tetragonal Zr-Bi compound Zr8Bi (110) in I4/mmm; DFT (r2SCAN); surface energy 1.3 J/m²
orthorhombic Gd-Co-Al compound GdCoAl4 (001) in Pmma; DFT (r2SCAN); surface energy 1.4 J/m²
monoclinic Ti-Nb compound TiNb2 (30-1) in P2_1/m; r2SCAN+rVV10; surface energy 2.6 J/m²
trigonal LiAuGa2O4 (lithium gold gallium oxide) in P-3m1, (01-13) slab; DFT (r2SCAN); surface energy 1.0 J/m²
cubic magnesium polonide (MgPo) in F-43m, (100) slab; r2SCAN+rVV10; surface energy 0.5 J/m²
monoclinic CuAs2O6 (111) in C2/m; r2SCAN+U; surface energy 0.9 J/m²
BaCu2P2 in I4/mmm, (101) surface, 11.3 Å film; MACE-MPA-0 (machine-learned potential); surface energy 0.5 J/m²
orthorhombic CdZnS2 (cadmium zinc sulfide) in Pmc2_1, (120) slab; DFT (r2SCAN); surface energy 0.5 J/m²